Ba<sub>3</sub>O<sub>9</sub>Ti<sub>4</sub> in C2 by r2SCAN+U => largest spin moment within a sphere 0.65 μB, best other order less best altermagnet -12 meV per magnetic atom